Q: What does r2SCAN meta-GGA give for hexagonal Ga$_{3}$InO$_{9}$Y$_{2}$ (P6$_{3}$cm)?
A: The unit cell volume is 360.6 Å³ and the number of atoms in the cell is 30.